YNiSb [F-43m], Te on Sb's site, in the growth that favours it most / r²SCAN with HSE06 band edges / formation energy E_f of the defect with charge +1 for a Fermi level at the top of the valence band: 0.21 eV / formation energy E_f of the defect with charge 0 for a Fermi level at the top of the valence band: 0.62 eV
RhGeTe3 [R-3], Rh vacancy, in the growth that favours it most / r²SCAN+rVV10 with HSE06 band edges (remark: further charges may be stable) / formation energy E_f of the defect with charge 0 for a Fermi level at the top of the valence band: 1.54 eV / formation energy E_f of the defect with charge -1 for a Fermi level at the top of the valence band: 1.62 eV / formation energy E_f of the defect with charge -2 for a Fermi level at the top of the valence band: 2.13 eV / formation energy E_f of the defect with charge -3 for a Fermi level at the top of the valence band: 2.81 eV